DFT results

Mg2Mn5STe6 [R3m, no. 160] by DFT (r2SCAN) (remark: not the ground state) → hole eff. mass (directional harmonic avg.) 0.359 m_e, largest single-site spin moment (m_max) 4.627 μ_B
Sr3Ru4O12 [I4/mmm, no. 139] by DFT (r2SCAN) → N_4d(EF) of Sr in states/(eV·Sr atom) 0.012, N_4d(EF) of Ru in states/(eV·Ru atom) 0.44, N_2p(EF) of O in states/(eV·O atom) 0.080
zinc-blende CdO by DFT (r2SCAN) → average partial charge on cadmium by Bader partitioning 1.20 e, average partial charge on oxygen by Bader partitioning -1.20 e
LaCuW2O8 [P-1, no. 2] by DFT (r2SCAN) → average partial charge on lanthanum by Bader partitioning 2.32 e, average partial charge on copper by Bader partitioning 0.79 e, average partial charge on tungsten by Bader partitioning 3.07 e, average partial charge on oxygen by Bader partitioning -1.16 e
C16H19NO3 [P-1, no. 2] by r²SCAN+rVV10 → DOS effective mass md* of the conduction band 5.1 m_e, effective density of states for electrons at T = 300 K 2.9e+20 cm⁻³, energy offset of the second conduction band from the first 0.09 eV, mh* 22 m_e, valence band DOS mass 11 m_e, effective density of states for holes at T = 300 K 9.6e+20 cm⁻³
ordered Zr0.25Ti0.75S2 [R-3m, no. 166], under 1.5 GPa pressure by DFT-PBEsol (remark: without LO-TO splitting) → ω_max(Γ) 380 cm^-1
Rb3AsCl6 [P21/c, no. 14] by hybrid DFT (HSE06) → theoretical smallest valence-to-conduction band separation at the same k-point 4.49 eV, theoretical band gap in the presence of spin-orbit coupling 4.36 eV
Sr2AgCuSe2F2 [P-4m2, no. 115], p-type transport by r²SCAN + SOC → max. power factor/τ (T = 300 K) 11 ×10¹⁰ W/(m K² s), max. power factor/τ (T = 600 K) 25 ×10¹⁰ W/(m K² s), max. power factor/τ (T = 900 K) 33 ×10¹⁰ W/(m K² s)
Ca3P2S8 [P-3m1, no. 164] by DFT (r2SCAN) → electric field gradient Vzz at P 0.023 ×10²¹ V/m², electric field gradient asymmetry η at the phosphorus nucleus 0.00
C2/m NbSb2 (001) on an I4/mmm Bi2O2Se (112) substrate by r²SCAN+rVV10 → smallest cross-interface atomic separation 1.99 Å
Rb2ScSe3 [Cmcm, no. 63] by r²SCAN+rVV10 → real dielectric function ε1(633 nm) 2.7, ε2 at 633 nm 0.49
Sc2Pt [P-62m] by DFT (r2SCAN) → average partial charge on scandium by Bader partitioning 1.51 e, average partial charge on platinum by Bader partitioning -3.02 e
BaTe3O7 [P21/c, no. 14] by DFT (r2SCAN) → Te–O nearest-neighbor distance 1.84 Å, Ba–O nearest-neighbor distance 2.78 Å
CsLaCdTe3 [Cmcm, no. 63] by r²SCAN+rVV10 → average on-site force constant of Cs 23 N/m, average on-site force constant of La 92 N/m, average on-site force constant of Cd 74 N/m, average on-site force constant of Te 75 N/m
In2Bi2Se5 [P-3m1, no. 164] by BEEF-vdW (remark: without LO-TO splitting) → ω_max(Γ) 161 cm^-1
Ba5La3Ga4O16 [P1] by hybrid DFT (HSE06) → theoretical band gap 0.00 eV
Ba2LuNbO6 [Fm-3m], holes by r²SCAN + SOC → thermopower S with 1e+18 carriers/cm³ at 600 K 804 μV K⁻¹, thermopower S with 1e+19 carriers/cm³ at 600 K 605 μV K⁻¹, thermopower S with 1e+20 carriers/cm³ at 600 K 408 μV K⁻¹, thermopower S with 1e+21 carriers/cm³ at 600 K 217 μV K⁻¹
NdCrS3 [Pnma, no. 62], 600 K by DFT (r2SCAN) → phonon thermal conductivity in the a direction inside one 100 nm grain 1.3 W/m·K, lattice thermal conductivity κL of an individual 100 nm crystallite along the b axis 3.2 W/m·K, lattice contribution to the thermal conductivity along c within one grain of size 100 nm 1.5 W/m·K
Ba(VO)2(AsO4)2 [Cc, no. 9] by r²SCAN+U (remark: the magnetic order is undecided) → magnetic moment per atom 0.00 Bohr magnetons per atom
cubic Ba2BiTaO6 by DFT (r2SCAN) → electric field gradient Vzz at Ba 0.00 ×10²¹ V/m², electric field gradient Vzz at Bi 0.00 ×10²¹ V/m², electric field gradient Vzz at Ta 0.00 ×10²¹ V/m², electric field gradient Vzz at O 1.62 ×10²¹ V/m², electric field gradient asymmetry η at the oxygen nucleus 0.00, magnitude of the O quadrupole coupling constant 1.00 MHz
amorphous titanium niobium oxide (Ti0.88Nb0.12O2.06) by r²SCAN+rVV10 (remark: a learned potential made the glass) → density ρ 4.01 g/cm^3
La2YIr2 [P4/mbm, no. 127] by DFT (r2SCAN) → ΔEf -0.68 eV/atom
La5RhAg4 [P4/mmm] by DFT (r2SCAN) → CIELAB lightness 76, CIELAB red-green coordinate a* -6, yellowness (b*) 4, C*ab 7
K4Mg2PbSn [Amm2] by r²SCAN shifted to the HSE06 gap + SOC → refractive index n (λ → ∞) 3.71, high-frequency dielectric constant ε∞ 13.8, index of refraction at 589 nm 2.77, birefringence in the long-wavelength limit 0.771, birefringence at 589 nm 1.118, photon energy at which the direct absorption coefficient reaches 1 μm⁻¹ 0.54 eV